DFT results

| Formula | Space group | System | Functional | Remark | Result |
|---|---|---|---|---|---|
| CaRbSb | No. 129 | - | r2SCAN+rVV10 | - | G 10.3 GPa; Young's modulus (Y) 26.4 GPa; Poisson's ratio ν 0.29; ρ 3.40 g cm⁻³; modulus of hydrostatic compression 20.5 GPa; A^U 1.0 |
| BaLaAuS2Se | Cmcm | - | r2SCAN | - | volume 27.5 Å³ per atom |
| VRh | Cmmm | - | r2SCAN | - | lightness (L*) 82; a* 2; color parameter b* -1; C* (CIELAB color) 2 |
| MoCrBiNaO₈ | No. 82 | - | r2SCAN | - | EFG Vzz (Na) 0.00 ×10²¹ V/m²; EFG Vzz (Bi) -8.93 ×10²¹ V/m²; electric field gradient asymmetry η at the bismuth nucleus 0.00; magnitude of e²qQ/h at the Bi site 91.1 MHz; frequency of the uppermost Bi NQR line 15.2 MHz; EFG Vzz (Cr) 3.72 ×10²¹ V/m² |
| LaScSbTe | R3m | - | r2SCAN | - | phonon resistivity ρph perpendicular to c at T = 300 K 24.74 micro-ohm cm; e-ph resistivity at 300 K (I ∥ c) 22.95 micro-ohm cm; EPC constant λ 0.246; electron mean free path λ (300 K) 8.611 nm |
| SnBa₅S₆ | No. 12 | - | r2SCAN+rVV10 | - | ratio of bulk modulus to shear modulus 1.88; longitudinal acoustic velocity 4.32 km/s; shear sound velocity 2.41 km/s; mean sound velocity vm 2.69 km/s; T_Debye 254 K; minimum lattice thermal conductivity 0.51 W/(m·K) |
| Ca6Ga5 | Immm | - | r2SCAN | - | avg. Bader charge (Ca) 1.29 e; avg. Bader charge (Ga) -1.55 e |
| non-crystalline O₀.₆Ga₀.₄ | - | silver interstitial | HSE06 | this method missed its lab check; a learned potential made the glass | SD of vertical charge transition level from E_VBM across defect sites (q: +2 → +1) 0.49 eV |